{"formula": "Ni12Ti3V", "sg": "No. 123", "xc": "DFT (r2SCAN)", "plasma frequency ωp [eV]": 2.44, "rms band velocity at the Fermi level [×10⁵ m/s]": 3.06, "interconnect figure of merit ρλ [×10⁻¹⁶ Ω m²]": 33.8, "min. plasma freq. [eV]": 2.17, "Drude plasma energy (maximum over directions) [eV]": 2.56, "product of resistivity and electron mean free path along the most favourable axis [×10⁻¹⁶ Ω m²]": 28.3}
{"formula": "O9Sr3Ti2Y", "sg": "No. 164", "xc": "DFT (r2SCAN)", "plasma frequency ωp [eV]": 1.33, "rms band velocity at the Fermi level [×10⁵ m/s]": 1.74, "interconnect figure of merit ρλ [×10⁻¹⁶ Ω m²]": 52.3, "min. plasma freq. [eV]": 1.02, "Drude plasma energy (maximum over directions) [eV]": 1.46, "product of resistivity and electron mean free path along the most favourable axis [×10⁻¹⁶ Ω m²]": 44.3}
{"formula": "NiSSe2Y4", "sg": "No. 10", "xc": "DFT (r2SCAN)", "plasma frequency ωp [eV]": 2.28, "rms band velocity at the Fermi level [×10⁵ m/s]": 3.27, "interconnect figure of merit ρλ [×10⁻¹⁶ Ω m²]": 32.7, "min. plasma freq. [eV]": 1.73, "Drude plasma energy (maximum over directions) [eV]": 2.65, "product of resistivity and electron mean free path along the most favourable axis [×10⁻¹⁶ Ω m²]": 23.6}
{"formula": "Hf6IrSb2", "sg": "P-62m", "xc": "DFT (r2SCAN)", "plasma frequency ωp [eV]": 3.54, "rms band velocity at the Fermi level [×10⁵ m/s]": 4.52, "interconnect figure of merit ρλ [×10⁻¹⁶ Ω m²]": 18.0, "min. plasma freq. [eV]": 1.87, "Drude plasma energy (maximum over directions) [eV]": 5.53, "product of resistivity and electron mean free path along the most favourable axis [×10⁻¹⁶ Ω m²]": 7.55}
{"formula": "Nb2NiSe6", "sg": "No. 12", "xc": "r2SCAN+rVV10", "plasma frequency ωp [eV]": 1.98, "rms band velocity at the Fermi level [×10⁵ m/s]": 4.09, "interconnect figure of merit ρλ [×10⁻¹⁶ Ω m²]": 55.3, "min. plasma freq. [eV]": 0.41, "Drude plasma energy (maximum over directions) [eV]": 3.22, "product of resistivity and electron mean free path along the most favourable axis [×10⁻¹⁶ Ω m²]": 22.1}
{"formula": "HfIrGa", "sg": "P-62m", "xc": "DFT (r2SCAN)", "plasma frequency ωp [eV]": 1.80, "rms band velocity at the Fermi level [×10⁵ m/s]": 2.58, "interconnect figure of merit ρλ [×10⁻¹⁶ Ω m²]": 43.4, "min. plasma freq. [eV]": 1.48, "Drude plasma energy (maximum over directions) [eV]": 1.94, "product of resistivity and electron mean free path along the most favourable axis [×10⁻¹⁶ Ω m²]": 41.8}
{"formula": "C4HfNbTi2", "sg": "No. 10", "xc": "DFT (r2SCAN)", "plasma frequency ωp [eV]": 5.13, "rms band velocity at the Fermi level [×10⁵ m/s]": 7.10, "interconnect figure of merit ρλ [×10⁻¹⁶ Ω m²]": 13.4, "min. plasma freq. [eV]": 5.05, "Drude plasma energy (maximum over directions) [eV]": 5.24, "product of resistivity and electron mean free path along the most favourable axis [×10⁻¹⁶ Ω m²]": 12.9}
{"formula": "CNiPdSc2", "sg": "No. 123", "xc": "DFT (r2SCAN)", "plasma frequency ωp [eV]": 3.27, "rms band velocity at the Fermi level [×10⁵ m/s]": 3.79, "interconnect figure of merit ρλ [×10⁻¹⁶ Ω m²]": 19.5, "min. plasma freq. [eV]": 3.04, "Drude plasma energy (maximum over directions) [eV]": 3.69, "product of resistivity and electron mean free path along the most favourable axis [×10⁻¹⁶ Ω m²]": 13.9}
{"formula": "AlPd5Sn", "sg": "No. 123", "xc": "DFT (r2SCAN)", "plasma frequency ωp [eV]": 5.14, "rms band velocity at the Fermi level [×10⁵ m/s]": 8.01, "interconnect figure of merit ρλ [×10⁻¹⁶ Ω m²]": 15.8, "min. plasma freq. [eV]": 4.88, "Drude plasma energy (maximum over directions) [eV]": 5.62, "product of resistivity and electron mean free path along the most favourable axis [×10⁻¹⁶ Ω m²]": 13.5}
{"formula": "Rh4Sb12Sr", "sg": "No. 204", "xc": "DFT (r2SCAN)", "plasma frequency ωp [eV]": 1.86, "rms band velocity at the Fermi level [×10⁵ m/s]": 2.49, "interconnect figure of merit ρλ [×10⁻¹⁶ Ω m²]": 39.4}
{"formula": "HfZrGa", "sg": "Fmmm", "xc": "DFT (r2SCAN)", "plasma frequency ωp [eV]": 3.89, "rms band velocity at the Fermi level [×10⁵ m/s]": 3.74, "interconnect figure of merit ρλ [×10⁻¹⁶ Ω m²]": 13.3, "min. plasma freq. [eV]": 3.02, "Drude plasma energy (maximum over directions) [eV]": 4.94, "product of resistivity and electron mean free path along the most favourable axis [×10⁻¹⁶ Ω m²]": 9.16}
{"formula": "AgPd2Pt", "sg": "No. 65", "xc": "DFT (r2SCAN)", "plasma frequency ωp [eV]": 6.27, "rms band velocity at the Fermi level [×10⁵ m/s]": 4.76, "interconnect figure of merit ρλ [×10⁻¹⁶ Ω m²]": 6.79, "min. plasma freq. [eV]": 5.64, "Drude plasma energy (maximum over directions) [eV]": 7.25, "product of resistivity and electron mean free path along the most favourable axis [×10⁻¹⁶ Ω m²]": 5.30}
{"formula": "CrZn2Al", "sg": "P4/mmm", "xc": "DFT (r2SCAN)", "plasma frequency ωp [eV]": 4.85, "rms band velocity at the Fermi level [×10⁵ m/s]": 6.88, "interconnect figure of merit ρλ [×10⁻¹⁶ Ω m²]": 14.9, "min. plasma freq. [eV]": 3.37, "Drude plasma energy (maximum over directions) [eV]": 5.44, "product of resistivity and electron mean free path along the most favourable axis [×10⁻¹⁶ Ω m²]": 12.0}
{"formula": "Mg2Sn2Y", "sg": "No. 63", "xc": "DFT (r2SCAN)", "plasma frequency ωp [eV]": 4.34, "rms band velocity at the Fermi level [×10⁵ m/s]": 7.87, "interconnect figure of merit ρλ [×10⁻¹⁶ Ω m²]": 21.5, "min. plasma freq. [eV]": 3.45, "Drude plasma energy (maximum over directions) [eV]": 4.86, "product of resistivity and electron mean free path along the most favourable axis [×10⁻¹⁶ Ω m²]": 18.0}
{"formula": "ordered Mg2.5Zn0.5Al", "sg": "No. 63", "xc": "DFT (r2SCAN)", "plasma frequency ωp [eV]": 6.02, "rms band velocity at the Fermi level [×10⁵ m/s]": 8.20, "interconnect figure of merit ρλ [×10⁻¹⁶ Ω m²]": 12.3, "min. plasma freq. [eV]": 5.20, "Drude plasma energy (maximum over directions) [eV]": 6.41, "product of resistivity and electron mean free path along the most favourable axis [×10⁻¹⁶ Ω m²]": 11.0}
{"formula": "Ba2In15Sn2", "sg": "R-3m", "xc": "DFT (r2SCAN)", "plasma frequency ωp [eV]": 3.97, "rms band velocity at the Fermi level [×10⁵ m/s]": 6.75, "interconnect figure of merit ρλ [×10⁻¹⁶ Ω m²]": 22.5, "min. plasma freq. [eV]": 3.94, "Drude plasma energy (maximum over directions) [eV]": 4.04, "product of resistivity and electron mean free path along the most favourable axis [×10⁻¹⁶ Ω m²]": 22.3}